Computed values

SnSi3Ge6 (Cm); DFT-PBEsol; lowest zone-center optical phonon frequency (negative if imaginary): 62.21 cm⁻¹
Ca6InGaO2 (calcium indium gallium oxide) (Fm-3m); DFT-r2SCAN; lowest zone-center optical phonon frequency (negative if imaginary): 45.83 cm⁻¹
intermetallic Sc4Ir2Cu (R-3m); DFT-PBEsol; lowest zone-center optical phonon frequency (negative if imaginary): 79.23 cm⁻¹; phonon resistivity ρph perpendicular to c at T = 300 K: 20.40 micro-ohm cm; c-axis electron-phonon resistivity at 300 K: 23.23 micro-ohm cm; λe-ph: 0.318; electron mean free path λ (300 K): 6.278 nm
CuSbS (Pmn21); DFT-r2SCAN; lowest zone-center optical phonon frequency (negative if imaginary): 65.22 cm⁻¹
intermetallic RhSn2 (I4/mcm), ε_biax = +3% in the (110) plane, all other strains zero; MACE-MPA-0 (machine-learned potential); lowest zone-center optical phonon frequency (negative if imaginary): 71.85 cm⁻¹
intermetallic MgZr2Au3 (P4/mmm); DFT-PBEsol; lowest zone-center optical phonon frequency (negative if imaginary): 59.26 cm⁻¹
iron diboride (P6/mmm); DFT-PBEsol; lowest zone-center optical phonon frequency (negative if imaginary): 300.2 cm⁻¹
rhombohedral graphite (C) (R-3m), +1.12% shear strain between [1-100] and [11-20]; rVV10; lowest zone-center optical phonon frequency (negative if imaginary): 860.1 cm⁻¹
intermetallic FeCoPd2 (P3m1); EAM (force field); lowest zone-center optical phonon frequency (negative if imaginary): 68.82 cm⁻¹
WTaSi2C4 (P3m1); DFT-PBEsol; lowest zone-center optical phonon frequency (negative if imaginary): 58.91 cm⁻¹
Rb3YCl6 (rubidium yttrium chloride) (R-3); HSE03; lowest zone-center optical phonon frequency (negative if imaginary): 47.04 cm⁻¹
SrCaO4 (strontium calcium oxide) (C2); DFT-r2SCAN; lowest zone-center optical phonon frequency (negative if imaginary): 130.9 cm⁻¹; lattice thermal conductivity at 300 K, averaged over x, y and z: 5.933 W/m-K; isotropic average of the lattice thermal conductivity tensor at 300 K in the absence of isotopic disorder: 5.955 W/m-K